{"compound": "Cu2InTl3Cl4Br4", "space_group": "No. 38", "method": "PET-OMAD-S (machine-learned potential)", "unit cell volume (28 atoms) [Å³]": 716.6}
{"compound": "Ni2PdPtFe2", "space_group": "No. 123", "method": "HSE06", "remark": "doubtful: it relaxed to a cell whose proportions differ from the given one's by over 8%", "conventional cell volume (6 atoms) [Å³]": 78.69}
{"compound": "GdFeO3-type barium zirconium trisulfide", "method": "r2SCAN-L", "volume of the unit cell (20 atoms) [Å³]": 499.8}
{"compound": "ZnMg2S3", "space_group": "No. 36", "method": "r2SCAN", "cell volume (24 atoms) [Å³]": 519.4}
{"compound": "Ru2CaSrO6", "space_group": "No. 121", "method": "PBEsol", "volume of the unit cell [Å³]": 231.0, "number of formula units Z": 2, "volume per atom [Å³]": 11.55}
{"compound": "Li3RbCs3Te3", "space_group": "No. 129", "method": "r2SCAN+rVV10", "cell volume V [Å³]": 797.8, "number of formula units Z": 2, "volume per atom [Å³]": 39.89}
{"compound": "Bi4Ru", "space_group": "No. 125", "method": "r2SCAN+rVV10", "unit cell volume (Z = 2) [Å³]": 265.3, "volume per atom [Å³]": 26.53}
{"compound": "Cd2Si2P3Sb", "space_group": "C2", "method": "LDA", "volume of the conventional unit cell (16 atoms) [Å³]": 358.2}
{"compound": "Cd2Au2S3", "space_group": "F222", "method": "r2SCAN", "cell volume (Z = 4) [Å³]": 684.9, "volume per atom [Å³]": 24.46}
{"compound": "half-Heusler NiScSb", "space_group": "No. 216", "method": "MACE-MPA-0 (machine-learned potential)", "unit-cell volume (12 atoms) [Å³]": 228.1}
{"compound": "ZrAlLaO5", "space_group": "No. 15", "method": "r2SCAN", "unit cell volume [Å³]": 437.4, "number of formula units Z": 4, "volume per atom [Å³]": 13.67}
{"compound": "Ca2LiNTe", "space_group": "No. 123", "method": "PET-MAD-S 1.6+D3(BJ) (machine-learned potential)", "volume of the conventional unit cell (Z = 1) [Å³]": 99.14, "volume per atom [Å³]": 19.83}
{"compound": "SrCaTe2", "space_group": "P4/mmm", "method": "BLYP", "cell volume (4 atoms) [Å³]": 148.1}
{"compound": "Bi4Sn2TeSe", "space_group": "No. 160", "method": "r2SCAN+rVV10", "unit cell volume (hexagonal axes) [Å³]": 784.6, "number of formula units Z": 3}
{"compound": "MoWSiGe3", "space_group": "No. 38", "method": "PBEsol", "conventional cell volume [Å³]": 173.8, "number of formula units Z": 2}
{"compound": "Fe2Ga2Ge3", "space_group": "I4/mmm", "method": "r2SCAN", "volume of the conventional unit cell (14 atoms) [Å³]": 210.8}